Simulation summary

We ran rev-vdW-DF2 on CdI2-type PdTe$_2$ and found that its Wulff area fraction of the main facet family is 32 %, its elongation of the equilibrium morphology is 1, its Wadell sphericity of the Wulff polyhedron is 0.89 and its formation energy at a particle size of 5 nm is -0.225 eV per atom.